Calculated properties

| formula | symmetry | theory | remark | result | lab value |
|---|---|---|---|---|---|
| Sr2Ge3O8 | #14 | r²SCAN | - | distance to the convex hull 33 meV per atom; cohesive energy 5.25 eV atom⁻¹; density ρ 4.37 g/cm³ | - |
| Tl3PmHo2Se6 | C2/m | r2SCAN+rVV10 | 4f levels left out | distance to the convex hull 2 meV per atom; density ρ 7.52 g/cm³; formation energy E_f calculated with spin–orbit coupling (SOC) -1.565 eV atom⁻¹ | - |
| CaW2O(PO4)2 | Pnma | r2SCAN+U | - | distance to the convex hull 60 meV per atom; density ρ 5.70 g/cm³ | - |
| C5H9NO2 | #19 | r2SCAN+rVV10 | - | distance to the convex hull 113 meV per atom; cohesive energy 4.51 eV atom⁻¹; density ρ 1.47 g/cm³ | - |
| NaMgUBr6 | #163 | r2SCAN+U | - | distance to the convex hull 33 meV per atom; density ρ 4.39 g/cm³ | - |
| C28H20Cl6N4 | #2 | r2SCAN+rVV10 | - | distance to the convex hull 323 meV per atom; cohesive energy 5.02 eV atom⁻¹; density ρ 1.60 g/cm³ | - |
| NaScPuCl6 | #163 | r2SCAN+rVV10 | - | distance to the convex hull 40 meV per atom; cohesive energy 4.24 eV atom⁻¹; density ρ 3.68 g/cm³; formation energy E_f calculated with spin–orbit coupling (SOC) -2.338 eV atom⁻¹ | - |
| RbAuSe2 | P4/mbm | r2SCAN+rVV10 | - | distance to the convex hull 0.0 meV per atom; cohesive energy 3.20 eV atom⁻¹; density ρ 6.34 g/cm³; formation energy E_f calculated with spin–orbit coupling (SOC) -0.698 eV atom⁻¹ | - |
| IrAsSe | #61 | r²SCAN | - | distance to the convex hull 25 meV per atom; cohesive energy 4.77 eV atom⁻¹; density ρ 10.57 g/cm³; formation energy E_f calculated with spin–orbit coupling (SOC) -0.583 eV atom⁻¹ | IrAsSe (pyrite type, Pa-3): density 10.97 g/cm³ (298 K, X-ray density) |
| Dy5Ho3N8 | R-3m | r²SCAN | 4f levels left out | distance to the convex hull 2 meV per atom; density ρ 10.18 g/cm³ | - |
| Mg2InNbO6 | R3 | r²SCAN | - | distance to the convex hull 26 meV per atom; cohesive energy 5.62 eV atom⁻¹; density ρ 5.22 g/cm³ | - |
| C13H11BrO2 | #4 | r2SCAN+rVV10 | - | distance to the convex hull 214 meV per atom; cohesive energy 5.06 eV atom⁻¹; density ρ 1.79 g/cm³ | - |
| C18H10Cl8CuF4N2S2 | P-1 | r2SCAN+rVV10 | - | distance to the convex hull 282 meV per atom; cohesive energy 4.62 eV atom⁻¹; density ρ 1.97 g/cm³ | - |
| K4(H3AsO4)(HSO4)2(SO4) | #2 | r²SCAN | - | distance to the convex hull 0.0 meV per atom; cohesive energy 4.11 eV atom⁻¹; density ρ 2.47 g/cm³ | - |
| La3AsS6 | #36 | r2SCAN+rVV10 | - | distance to the convex hull 69 meV per atom; cohesive energy 5.32 eV atom⁻¹; density ρ 4.20 g/cm³ | - |
| LiAgF6 | R-3 | r²SCAN | - | distance to the convex hull 0.0 meV per atom; cohesive energy 2.66 eV atom⁻¹; density ρ 3.99 g/cm³ | - |
| Ca2MgBi2 | Ibam | r2SCAN+rVV10 | - | distance to the convex hull 51 meV per atom; cohesive energy 3.12 eV atom⁻¹; density ρ 5.46 g/cm³; formation energy E_f calculated with spin–orbit coupling (SOC) -0.823 eV atom⁻¹ | - |
| Cs3CaMg2Cl9 | #164 | r2SCAN+rVV10 | - | distance to the convex hull 6 meV per atom; cohesive energy 3.79 eV atom⁻¹; density ρ 3.28 g/cm³ | - |
| Sr7SiN6 | #60 | r²SCAN | - | distance to the convex hull 0.0 meV per atom; cohesive energy 4.21 eV atom⁻¹; density ρ 4.70 g/cm³ | - |
| RbNb2PSe10 | #7 | r2SCAN+rVV10 | - | distance to the convex hull 2 meV per atom; cohesive energy 3.90 eV atom⁻¹; density ρ 4.83 g/cm³ | - |
| Y3Ag3HfTe8 | R-3m | r2SCAN+rVV10 | - | distance to the convex hull 71 meV per atom; cohesive energy 4.28 eV atom⁻¹; density ρ 6.58 g/cm³; formation energy E_f calculated with spin–orbit coupling (SOC) -0.983 eV atom⁻¹ | - |
| BiN2F5 | #71 | r2SCAN+rVV10 | - | distance to the convex hull 62 meV per atom; cohesive energy 3.54 eV atom⁻¹; density ρ 4.04 g/cm³; formation energy E_f calculated with spin–orbit coupling (SOC) -1.408 eV atom⁻¹ | - |
| CsGdCdSe3 | #63 | r2SCAN+rVV10 | - | distance to the convex hull 0.0 meV per atom; cohesive energy 4.01 eV atom⁻¹; density ρ 5.63 g/cm³ | density 5.621 g/cm³ (orthorhombic, 153 K, X-ray density) |
| Ra2HfSnO6 | #225 | r²SCAN | - | distance to the convex hull 0.0 meV per atom; cohesive energy 5.95 eV atom⁻¹; density ρ 9.49 g/cm³; formation energy E_f calculated with spin–orbit coupling (SOC) -2.980 eV atom⁻¹ | - |
| Rb2ZnCo3F12 | #2 | r2SCAN+U | - | distance to the convex hull 17 meV per atom; density ρ 3.93 g/cm³ | - |
| MgGa2SiAs4 | I-42m | r²SCAN | - | distance to the convex hull 14 meV per atom; cohesive energy 3.37 eV atom⁻¹; density ρ 4.42 g/cm³ | - |
| SrAlSb2 | #15 | r2SCAN+rVV10 | - | distance to the convex hull 102 meV per atom; cohesive energy 3.44 eV atom⁻¹; density ρ 4.60 g/cm³; formation energy E_f calculated with spin–orbit coupling (SOC) -0.616 eV atom⁻¹ | - |
| GaSiF5 | #71 | r²SCAN | - | distance to the convex hull 131 meV per atom; cohesive energy 4.54 eV atom⁻¹; density ρ 2.95 g/cm³ | - |
| Cs2Sn2Se5 | #15 | r2SCAN+rVV10 | - | distance to the convex hull 0.0 meV per atom; cohesive energy 3.34 eV atom⁻¹; density ρ 4.99 g/cm³; formation energy E_f calculated with spin–orbit coupling (SOC) -0.893 eV atom⁻¹ | - |
| alpha-SrAl2O4 | - | r²SCAN | - | distance to the convex hull 0.0 meV per atom; cohesive energy 6.23 eV atom⁻¹; density ρ 3.56 g/cm³ | - |
| TlFeO3 | #62 | r2SCAN+U | - | distance to the convex hull 30 meV per atom; density ρ 8.94 g/cm³; formation energy E_f calculated with spin–orbit coupling (SOC) -1.237 eV atom⁻¹ | - |
| C7H8CuIN2O | #2 | r2SCAN+rVV10 | - | distance to the convex hull 277 meV per atom; cohesive energy 4.63 eV atom⁻¹; density ρ 2.53 g/cm³; formation energy E_f calculated with spin–orbit coupling (SOC) -0.090 eV atom⁻¹ | - |